formula & space group & system & functional & remark & result & measured \\
\hline
La₃Pt₂CuIn₃ & P6̄2m, #189 & - & DFT (r2SCAN) & - & formation energy -0.92 eV per atom & - \\
CrMnAs₂ & Pmn2₁, #31 & +1% equibiaxial strain in (100) & DFT (LDA) & - & magnetic moment 0.71 μB per atom & - \\
CuNbO3 & P21/c & at 300 K & DFT (r2SCAN) & - & frequency below which heat is carried in 100 nm grains (50%) 126 cm-1; frequency below which heat is carried in 100 nm grains (90%) 285 cm-1 & - \\
Rb2VOF5 & I4mm & - & DFT (r2SCAN) & - & electrons per atom (filled shells, Rb 4p) 6.0; band centre from the valence band top (filled shells, Rb 4p) -6.93 eV; electrons per atom (filled shells, V 3d) 2.7; band centre from the valence band top (filled shells, V 3d) -3.07 eV; electrons per atom (filled shells, O 2p) 4.6; band centre from the valence band top (filled shells, O 2p) -1.10 eV & - \\
ZrTa₃V₈ & P3m1, #156 & - & DFT (r2SCAN) & - & plasma frequency 2.50 eV; rms Fermi velocity 1.75 ×10⁵ m/s; resistivity times mean free path 15.3 ×10⁻¹⁶ Ω m²; lowest plasma frequency 2.35 eV; highest plasma frequency 2.56 eV; resistivity times mean free path along best axis 14.3 ×10⁻¹⁶ Ω m² & - \\
Ti2MoFe5B2 & P4/mbm & 57Fe Mössbauer spectrum & DFT (r2SCAN) & - & mean isomer shift against α-iron -0.17 mm/s & - \\
C40 CrSi2 & P6222 & Co substituting for Si, 1 in 18 & TM & doubtful: it includes the strain energy of another functional's geometry & substitution energy 1.40 eV & - \\
LiLaMg₂Ge₂ & P3̄m1, #164 & - & DFT (r2SCAN) & - & interband ε2 (3 eV) 16; interband ε2 (5 eV) 10 & - \\
Cs₂NaNpF₆ & Fm3̄m, #225 & - & DFT (r2SCAN) & - & magnetic moment 0.40 μB per atom & - \\
NbVO₅ & Ama2, #40 & +3.6% equibiaxial strain in (001) & DD-PBE0 & - & calculated band gap 4.49 eV & - \\
Ag₃Zn₄Ga₂ & P3m1, #156 & - & DFT (r2SCAN) & - & resistivity times mean free path along worst axis 14.2 ×10⁻¹⁶ Ω m² & - \\
PtAs₂O₆ & P3̄1m, #162 & - & DFT (r2SCAN) & - & volume 10.8 Å³ per atom & - \\
MgCo4P12O36 & P1 & - & r2SCAN+U & - & formation energy -2.25 eV per atom & - \\
Co₂PS₃ & P2₁, #4 & - & DFT (r2SCAN) & - & largest atomic moment 0.89 μB; magnetisation 0.14 T; size of the spin polarisation at Fermi level 100 %; lead of parallel spins over the best other order 15 meV per magnetic atom & - \\
PbO₂ (plumbic oxide) & Pnma, #62 & - & hybrid DFT (HSE06) & - & calculated least direct gap 0.66 eV; calculated band gap with spin-orbit coupling 0.49 eV; calculated least direct gap with spin-orbit coupling 0.69 eV & PbO2 (β, P42/mnm): optical gap = 1.7 eV \\
Ti2WGe6 & C222 & - & DFT (r2SCAN) & - & permittivity at 633 nm (ε1) 14; permittivity at 633 nm (ε2) 29 & - \\
BaMoWO₆ & P312, #149 & - & DFT (r2SCAN) & doubtful: the cell and its end members may not have kept one structure & energy of mixing from BaW2O6 and BaMo2O6 in the C2/m structure 28.78 meV/atom & - \\
ZnSeO₄ (zinc selenate) & I4₁/a, #88 & - & r2SCAN+rVV10 & - & volume 11.4 Å³ per atom & - \\
BiCuOTe (bismuth copper oxytelluride) & P4/nmm, #129 & vacancy-mediated Cu self-diffusion, ion charge: 1, path: the easiest & r2SCAN on a learned potential's paths & - & migration barrier 0.13 eV & - \\
BaTe₂F₁₀ & C2/c, #15 & holes & HSE06+SOC & - & Seebeck coefficient at 300 K (doping 1e+18 per cm³) 726 μV/K; Seebeck coefficient at 300 K (doping 1e+19 per cm³) 528 μV/K; Seebeck coefficient at 300 K (doping 1e+20 per cm³) 332 μV/K; Seebeck coefficient at 300 K (doping 1e+21 per cm³) 153 μV/K & - \\
BaV10O17 & C2/c & neutral V vacancy, V-rich & r2SCAN+U & - & formation energy 3.32 eV & - \\
KBO₂ (potassium metaborate) & R3̄c, #167 & at 300 kelvin & DFT (r2SCAN) & - & median free path (heat carriers) 6.1 nm; median speed (heat carriers) 2.2 km/s & - \\
K₂B₁₂F₁₂·4H₂O & P1̄, #2 & - & DFT (r2SCAN) & - & energy above hull 241 meV/atom; cohesive energy 4.77 eV/atom; density 2.02 g/cm³ & - \\
HfRhP & Pnma & - & DFT (r2SCAN) & - & bulk modulus 219 GPa & - \\